Computed values

| compound | space group | functional | result |
|---|---|---|---|
| TiIrSi | F-43m | r2SCAN | unit cell volume (12 atoms) 199.4 Å³; volume per atom 16.62 Å³ |
| Ca2HgZnS4 | R3m | r2SCAN+D4 | unit cell volume (hexagonal axes) 631.1 Å³; number of atoms in the cell 24; volume per atom 26.30 Å³ |
| MgZrRuAu | P4mm | LDA | unit cell volume 66.93 Å³; number of formula units Z 1 |
| CsRbCaCl4 | I4mm | rSCAN | unit cell volume 483.5 Å³; number of formula units Z 2 |
| LiZrSe$_2$ | P-3m1 | SCAN+rVV10 | unit cell volume 79.53 Å³; number of formula units Z 1; volume per atom 19.88 Å³ |
| Ga$_2$NbO$_5$ | Cc | r2SCAN | unit cell volume 1510 Å³; number of atoms in the cell 128 |
| TiPd | P4/mmm | PBEsol | unit cell volume 29.90 Å³; number of atoms in the cell 2 |
| MgFe$_3$Cr$_8$O$_{16}$ | P-4m2 | r2SCAN+U | unit cell volume (28 atoms) 294.6 Å³ |